{"compound": "L12-ordered Pt3Co", "method": "MN15-L", "DOS within ~0.2 eV of E_F [states/eV per atom]": 0.988, "average v_F [10⁵ m/s]": 3.353, "near-E_F spin polarization [%]": -52.94, "highest spin moment of any atom [μB]": 2.444, "experiment": "ordered moment = 1.64 μB (Cu3Au type, for Co, atomically ordered)"}